Computed values

At the r2SCAN level, Pt2Cu3Au2 (C2/m) shows a calculated Eg^SOC of 0.00 eV.
At the SCAN level, Cs2W3O9(TeO3) (P63) shows a ΔEf of -2.2 eV atom⁻¹.
According to r2SCAN, Sr2Ag4AlSn3 (P-4m2) has a N(EF) with SOC of 0.41 per eV per atom.
At the r2SCAN level, NiCuSi (P6_3/mmc) shows a mean net atomic charge of Ni from Bader analysis of -0.49 e, a mean net atomic charge of Cu from Bader analysis of 0.12 e and a mean net atomic charge of Si from Bader analysis of 0.37 e.